Calculated properties

[r²SCAN+rVV10] monoclinic Ag₂Ba₂CaS₄ [C2/m, no. 12]: second-order elastic constant C46 = 2.9 GPa
[r²SCAN+rVV10] trigonal InS₃Si [P3̄1m, no. 162]: second-order elastic constant C11 = 130 GPa, second-order elastic constant C12 = 39.8 GPa, second-order elastic constant C13 = 8.4 GPa, second-order elastic constant C33 = 32.7 GPa, second-order elastic constant C44 = 6.7 GPa, second-order elastic constant C15 = 2.0 GPa
[r²SCAN] orthorhombic Rh₆TiZn₅ [Cmmm, no. 65]: second-order elastic constant C11 = 325 GPa, second-order elastic constant C12 = 114 GPa, second-order elastic constant C13 = 161 GPa, second-order elastic constant C22 = 329 GPa, second-order elastic constant C23 = 160 GPa, second-order elastic constant C33 = 280 GPa
[r²SCAN+rVV10] orthorhombic In₃Te [Imma, no. 74]: second-order elastic constant C11 = 58.3 GPa, second-order elastic constant C12 = 31.2 GPa, second-order elastic constant C13 = 18.6 GPa, second-order elastic constant C22 = 51.8 GPa, second-order elastic constant C23 = 26.4 GPa, second-order elastic constant C33 = 67.9 GPa
[r²SCAN] tetragonal Ca₃S₄Sn [P4/mmm, no. 123]: second-order elastic constant C11 = 112 GPa, second-order elastic constant C12 = 48.2 GPa, second-order elastic constant C13 = 22.5 GPa, second-order elastic constant C33 = 134 GPa, second-order elastic constant C44 = 26.8 GPa, second-order elastic constant C66 = 57.6 GPa
[r²SCAN] triclinic AgMgO₄P [P1̄, no. 2]: second-order elastic constant C45 = -4.1 GPa, second-order elastic constant C46 = -2.7 GPa, second-order elastic constant C56 = 4.8 GPa
[r²SCAN] CaY2ZrN4 [P2/m]: second-order elastic constant C11 = 368 GPa, second-order elastic constant C12 = 85.1 GPa, second-order elastic constant C13 = 84.7 GPa, second-order elastic constant C22 = 350 GPa, second-order elastic constant C23 = 80.9 GPa, second-order elastic constant C33 = 351 GPa
[r²SCAN] orthorhombic IrNi [Pmmn, no. 59]: second-order elastic constant C44 = 76.5 GPa, second-order elastic constant C55 = 143 GPa, second-order elastic constant C66 = 104 GPa
[r²SCAN] orthorhombic B₂NbNi [Pnma, no. 62]: second-order elastic constant C44 = 227 GPa, second-order elastic constant C55 = 160 GPa, second-order elastic constant C66 = 210 GPa
[r²SCAN] monoclinic O₇Rb₂U₂ [P2₁/c, no. 14]: second-order elastic constant C46 = -11.5 GPa
[r²SCAN] Pt2AuZn [R-3m]: second-order elastic constant C11 = 294 GPa, second-order elastic constant C12 = 148 GPa, second-order elastic constant C13 = 154 GPa, second-order elastic constant C33 = 254 GPa, second-order elastic constant C44 = 29.8 GPa, second-order elastic constant C14 = 11.9 GPa
[r²SCAN] Zr3TiZn4 [P4/mmm]: second-order elastic constant C11 = 147 GPa, second-order elastic constant C12 = 93.2 GPa, second-order elastic constant C13 = 96.5 GPa, second-order elastic constant C33 = 155 GPa, second-order elastic constant C44 = 82.3 GPa, second-order elastic constant C66 = 85.6 GPa